Crystal & Space group & Method & DOS near E_F (about ±0.4 eV) [states/eV per atom] \\
\hline
tetragonal LaCo2Ge2 & I4/mmm, tetragonal & DFT-r2SCAN & 0.736 \\